Calculated properties

Within r²SCAN, Zr3RhIrIn3 in P-6 (remark: metallic, and in good metals electrons carry most of the heat) is found to have a κe (Wiedemann–Franz, 300 K) of 25 W m⁻¹ K⁻¹, a Pugh's ductility index (B/G) of 2.15, a speed of sound (longitudinal) of 4.74 km s⁻¹, a transverse speed of sound of 2.54 km s⁻¹, a Debye sound velocity vD of 2.84 km s⁻¹, a ΘD of 310 K and a κph,min of 0.74 W m⁻¹ K⁻¹.
MgZnPo₂ in I-42d, #122 was studied in r2SCAN+rVV10, where its shortest Zn–Po distance equals 2.73 angstrom and its shortest Mg–Po distance equals 2.87 angstrom.
C₂N₂Te in Cmce, #64 (under 1.5 GPa) was studied in rVV10, where its average volume per atom equals 19.8 Å³/atom.
Zr3NiRhAuAl3 in P-6 was studied in r²SCAN, where its density of states at the Fermi level with spin-orbit coupling equals 0.27 per eV per atom.
Within r²SCAN, La₃Mg₂ in I4/mmm, #139 is found to have a La 5d partial density of states at the Fermi level per eV per La atom of 1.16 and a La 4f partial density of states at the Fermi level per eV per La atom of 0.12.
CdHg₃STe₃ in R3m, #160 was studied in r²SCAN, where its a equals 9.042 angstrom, its cell parameter along the c axis equals 11.14 angstrom, its crystal density equals 7.130 g/cm3 and its average distance from each atom to its closest neighbor equals 2.685 angstrom.
LiAlCr4S8 in F-43m was studied in r²SCAN, where its average volume per atom equals 17.9 Å³/atom.
Holes in KNbF6 in P42/mcm was studied in HSE06+SOC (remark: The holes are so heavy that they may hop rather than move in bands, which the calculation assumes), where its Seebeck coefficient (1e+18 cm⁻³ doping, 600 K) equals 870 μV K⁻¹, its Seebeck coefficient (1e+19 cm⁻³ doping, 600 K) equals 672 μV K⁻¹, its Seebeck coefficient (1e+20 cm⁻³ doping, 600 K) equals 473 μV K⁻¹ and its Seebeck coefficient (1e+21 cm⁻³ doping, 600 K) equals 278 μV K⁻¹.
MgZnSe₂ in Pmc2₁, #26 was studied in r²SCAN, where its thermal expansion contribution to the band gap temperature coefficient at 300 K equals -0.07 meV/K, its lattice expansion contribution to the zero-point renormalization of the band gap equals -19 meV and its thermal expansion contribution to the band gap renormalization at 300 K (including zero-point expansion) equals -29 meV.
Within r2SCAN+SOC, hole transport in fergusonite LuTaO₄ in C2/c, #15 is found to have a maximum PF/τ at 300 K of 8.9 ×10¹⁰ W/(m K² s), a maximum PF/τ at 600 K of 20 ×10¹⁰ W/(m K² s) and a maximum PF/τ at 900 K of 23 ×10¹⁰ W/(m K² s).
Nb₂P₄O₁₅ in P2₁, #4 was studied in HSE, where its computed band gap equals 5.34 eV.
Ti3VTe8 in R-3m was studied in r2SCAN+rVV10, where its magnetic polarization J equals 0.059 T and its spin polarization at EF equals 51 %.
La₄Bi₂SbP in P2/m, #10 was studied in r2SCAN+rVV10, where its reflectivity at 450 nm equals 40 %, its reflectivity at 550 nm equals 35 %, its reflectivity at 633 nm equals 32 % and its reflectivity at 650 nm equals 33 %.
Within r²SCAN, Cs₂HfTe₃(311) in Cmcm, #63 is found to have an E_surf of 0.17 J m-2.
The copper interstitial in ZrF₄ in P2₁/c, #14 was studied in HSE, where its charge-state transition level (1+/2+) referenced to the VBM equals 4.36 eV and its charge-state transition level (1+/2+) under the CBM equals 3.48 eV.
Rb₈O₃F₂ in C2/m, #12 was studied in r2SCAN+rVV10, where its n-type DOS effective mass equals 0.44 m_0, its effective density of states for electrons at T = 300 K equals 7.2e+18 cm^-3, its energy difference between the first and second conduction bands equals 1.87 eV, its hole effective mass equals 34 m_0, its density of states effective mass of holes equals 22 m_0 and its valence band effective density of states Nv at 300 K equals 2.6e+21 cm^-3.